{"compound": "Li₂NiO₃(001) surface", "space_group": "C2/m", "method": "band alignment (HSE06, as a correction to r2SCAN+U+rVV10)", "remark": "about 2.6 eV more on a face of like energy", "barrier for holes from InP by HSE06 at the most stable face [eV]": -1.04}